compound & space group & system & method & remark & result \\
\hline
2D heterostructure tin diselenide/molybdenum disulfide & - & - & r2SCAN+rVV10 & - & binding energy E$_b$ 15.18 meV/Å²; interfacial distance 3.44 Å; interface dipole Δ -0.037 eV \\
tetragonal AsBeLi & P4/nmm & - & HSE06 + spin-orbit coupling & - & a-axis Seebeck coefficient α$_a$ (undoped, T = 900 K) -51 μV K⁻¹; c-axis Seebeck coefficient α$_c$ (undoped, T = 900 K) 475 μV K⁻¹ \\
tetragonal AgCuHgS$_4$Sn & I$\bar{4}$ & at a temperature of 300 K & r²SCAN & - & median MFP of heat-carrying phonons 27 nm; median phonon group velocity (heat-carrying modes) 1.5 km s⁻¹; median phonon scattering time for heat-carrying modes 17 ps \\
tetragonal Ba$_2$Ni & P4$_2$/mnm & - & r²SCAN & - & free-carrier plasma frequency 2.01 eV; Fermi velocity v$_F$ (rms) 4.10 ×10⁵ m/s; figure of merit ρ$_{0λ}$ 51.1 ×10⁻¹⁶ Ω m²; lowest Drude plasma frequency 1.94 eV; Drude plasma energy (maximum over directions) 2.05 eV; ρλ along the most favorable axis 49.1 ×10⁻¹⁶ Ω m² \\
cubic ordered Cd$_{0.25}$Zn$_{0.75}$Te & P$\bar{4}$3m & Zn$_{\mathrm{i}}$, growth conditions giving the lowest defect formation energy & r2SCAN+rVV10 with HSE06 band edges & - & charge-state +2 formation energy (E$_F$ at the VB maximum) 0.01 eV; charge-state +1 formation energy (E$_F$ at the VB maximum) 1.17 eV; charge-state 0 formation energy (E$_F$ at the VB maximum) 2.63 eV; charge-state -1 formation energy (E$_F$ at the VB maximum) 5.15 eV; charge-state -2 formation energy (E$_F$ at the VB maximum) 7.52 eV \\
orthorhombic Au$_2$Ba$_2$Sn & Immm & (100)-oriented surface, 4.8 Å thick layer & r2SCAN+D3(BJ) & - & γ$_{surf}$ 0.68 J m⁻² \\
amorphous Si62Al31B7 oxide & - & - & r2SCAN+rVV10 & a learned potential made the glass & dens. 2.291 g/cm3; Young modulus 70.082 GPa; ⟨CN_cation⟩ 3.953; mean bond length ⟨d⟩ 1.650 Å; formation energy per atom -2.976 eV/atom \\
tetragonal PdPt$_2$ & I4/mmm & - & r²SCAN & - & imaginary part of the interband dielectric function at 0.5 eV 98; imaginary part of the interband dielectric function at 0.75 eV 64; imaginary part of the interband dielectric function at 1 eV 47; imaginary part of the interband dielectric function at 1.25 eV 38; imaginary part of the interband dielectric function at 1.5 eV 31; imaginary part of the interband dielectric function at 2 eV 20 \\
trigonal H$_2$SeSr$_2$ & P$\bar{3}$m1 & - & optB88-vdW & - & V/N 22.6 Å³/atom \\
rhombohedral BiGaI$_6$K$_2$ & R3 & - & r2SCAN+rVV10 & - & energy above the convex hull 78 meV atom⁻¹; E$_{coh}$ 2.53 eV/atom; crystallographic density D$_x$ 4.29 g/cm3; formation energy per atom including spin-orbit coupling -0.882 eV/atom \\
amorphous La0.6Si0.4O1.03N0.44 on GaN & - & - & dielectric-dependent PBE0 & a learned potential made the glass & theoretical insulator band gap 4.412 eV \\
orthorhombic N$_2$SnZn & Pmc2$_1$ & temperature: 300 & Boltzmann equation in PET-MAD, on a structure that the potential relaxed and DFT didn't & - & mean LTC at 300 K (phonon Boltzmann equation, machine-learned force field) 55.20 W/m-K; largest principal value of the lattice thermal conductivity tensor at 300 K (machine learning interatomic potential, phonon BTE) 61.52 W/m-K; lowest directional lattice thermal conductivity at 300 K from the Boltzmann transport equation with a machine-learning interatomic potential 48.87 W/m-K; highest-to-lowest directional ratio of lattice thermal conductivity κ$_l$ at 300 K obtained by solving the BTE with a machine learning potential (MLP) 1.26; mean phonon thermal conductivity κ$_{ph}$ at 300 K for isotopically pure material (Boltzmann transport, machine-learned force field) 64.22 W/m-K; average phonon linewidth as a percentage of frequency at 300 K from a BTE calculation with a machine learning potential (MLP) 0.45 % \\
monoclinic MnNp$_2$Se$_6$Tl$_2$ & C2/m & - & r2SCAN+rVV10 & - & V/N 29.8 Å³/atom \\
monoclinic GeNi$_2$Y$_2$ & C2/c & - & r²SCAN & - & Bader volume averaged over Y sites 15.7 Å^3; Bader volume averaged over Ni sites 18.2 Å^3; Bader volume averaged over Ge sites 22.8 Å^3 \\
trigonal Br$_6$KSnTl & P$\bar{3}$1c & - & r2SCAN+rVV10 & - & ΔE$_f$ -1.05 eV/atom \\
Tl4MgCl6 & R-3c & - & r2SCAN+rVV10 & - & V/N 28.5 Å³/atom \\